Cd2CaAs2 [P-3m1] was studied in DFT (r2SCAN), where its NN Cd–As separation equals 2.71 Å and its NN Ca–As separation equals 3.07 Å.
Within r2SCAN+rVV10 with HSE06 band edges, a tetragonal SrGa4 (112)/SiC (100) [F-43m] stack (remark: this method failed a lab check: a barrier's change between two metals on one substrate) is found to have an n-type barrier height of 0.20 eV and a p-type barrier height of 2.03 eV.
AlRh2Ta [P4/mmm] was studied in DFT (PBEsol), where its K_0 equals 238 GPa.
Within HSE06 + spin-orbit coupling, holes in the valence band of Zn3MgSe4 [I-42m] is found to have a Seebeck coefficient (1e+18 cm⁻³ doping, 900 K) of 686 uV/K, a Seebeck coefficient (1e+19 cm⁻³ doping, 900 K) of 488 uV/K, a Seebeck coefficient (1e+20 cm⁻³ doping, 900 K) of 295 uV/K and a Seebeck coefficient (1e+21 cm⁻³ doping, 900 K) of 134 uV/K.
Ag2GaCl6 [C2/c] was studied in r2SCAN+rVV10, where its density of states at the Fermi level equals 0.35 per eV per atom.
Al4W2Sc [I4/mmm] was studied in DFT (r2SCAN), where its ε_1 at 633 nm equals 0.85 and its absorptive part ε_2 of the complex permittivity for 633 nm light equals 19.
Bi2Sc2La2P [I4/mmm] was studied in r2SCAN+rVV10, where its absorption cross section per particle volume (C_abs/V) for a small sphere immersed in water, 400 to 700 nm equals 13 μm²/μm³ and its absorption cross section per particle volume (C_abs/V) for a small sphere immersed in water, 700 to 1350 nm equals 9.4 μm²/μm³.
Within DFT (r2SCAN), a (10-10) thin film of PtCo (thickness of about 9 Å, with substitution of the outermost Pt by Pd) is found to have an electronic DOS in a window of about ±0.2 eV centered on the Fermi energy of 0.723 states/eV per atom, a DOS spin polarization near E_F of -49.45 % and a maximum spin magnetic moment on a single atom of 2.188 Bohr magnetons.
Au8AlSn2 [C2/m] was studied in DFT (r2SCAN), where its reflectivity (450 nm) equals 70 %, its reflectivity (550 nm) equals 76 %, its reflectivity (633 nm) equals 75 % and its reflectivity (650 nm) equals 75 %.
Cd substituting for Cu in theta-Al2Cu [I4/mcm] (6.25% Cd) was studied in hybrid DFT (HSE06), where its electronic DOS in a window of about ±0.4 eV centered on the Fermi energy equals 0.287 states/eV per atom.
a tetragonal ZnSnP2 (110)/tetragonal InGaAs2 (112) [zincblende (110)] stack, lattice match 2 was studied in r2SCAN+rVV10, where its reversible work per unit area to separate the interface into two free surfaces equals 1.65 J/m2, its smallest atom-to-atom distance between the two slabs equals 2.38 Å and its interface dipole energy equals 0.19 eV.
Within DFT-LDA, a neutral missing hafnium atom (v_{Hf}) (site 3 of 3) in Zr2Hf3CN4 [R3m] (30-site supercell, all Δμ = 0 relative to the elemental phases) (remark: doubtful: it includes the strain energy of another functional's geometry) is found to have an E_form of 4.02 eV.
Within DFT (r2SCAN), Sr3Au2 [P4/mbm] is found to have an unscreened plasma energy of the conduction electrons of 2.60 eV, a smallest principal Drude plasma energy ħω_p of 2.51 eV, a LSPR quality factor −ε′/ε″ (λ = 633 nm) of 1.2, a solar absorptance of an opaque sample of 36 % and a luminous transmittance of a 10 nm thick film of 50 %.
Within hybrid DFT (HSE06), Ni2MgTe3 [P6_322] (under biaxial strain of +0.8% in the (0001) plane) is found to have a calculated energy gap of 0.00 eV.
An ytterbium substitutional on aluminum (Yb_{Al}) in a-AlN (mean value for the sites sampled) was studied in hybrid DFT (HSE06) (remark: this method missed its lab check in oxides; a learned potential made the glass; often inside a band), where its vertical level position in the gap measured from E_V, charge change 0 to -1 equals 3.73 eV and its vertical charge transition level below the CBM, charge 0 to -1 equals -0.22 eV.
CdPt2Ge [Pmmn] was studied in DFT (r2SCAN), where its Ge 4p electron count per atom (filled states) equals 2.7 and its centroid of the occupied Ge 4p PDOS (E_F = 0) equals -4.63 eV.
A molybdenum substitutional on tantalum (Mo_{Ta}) in tantalum disulfide (TaS2) [R-3m] (site fraction 1/8) was studied in r2SCAN+D3(BJ), where its substitution energy E_sub equals 1.52 eV.
Within r2SCAN+rVV10, NaAgGaAlO4 [P21] is found to have a net magnetic moment μ of 0.00 μB/atom.
Within r2SCAN+rVV10, La4Ir2Te [R-3m] is found to have a lightness (L*) of 64, a CIELAB a* of 5, a b* of -10 and a CIELAB chroma C* of 11.
Within r2SCAN+U, ferberite (iron tungstate) is found to have a formation energy per atom of -2.04 eV atom⁻¹. In the lab, it shows a formation enthalpy of -276 kcal/mol (298 K).
Cd2Sn2SSe3 [R3m] was studied in DFT-LDA, where its calculated energy gap equals 0.00 eV.
Within DFT (r2SCAN), CdIrCa2N [P4/mmm] is found to have an unscreened plasma energy of the conduction electrons of 4.13 eV, a smallest principal Drude plasma energy ħω_p of 4.01 eV, a lowest volume plasmon energy E_p of 8.50 eV, a LSPR quality factor −ε′/ε″ (λ = 633 nm) of 0.64 and a solar absorptance of an opaque sample of 43 %.
1H-AlCaSi was studied in DFT (r2SCAN), where its average net Bader charge per Ca atom equals 1.36 e, its average net Bader charge per Al atom equals 1.22 e and its average net Bader charge per Si atom equals -2.58 e.
The (311) face of Cu4ZrMg [F-43m] was studied in DFT (r2SCAN), where its surface energy per unit area equals 1.71 J/m2.